DFT results

According to PBE+D3(BJ), Br4 Sb1 in Cmmm, no. 65 has a volume of the unit cell (Z = 2) of 320.7 Å³.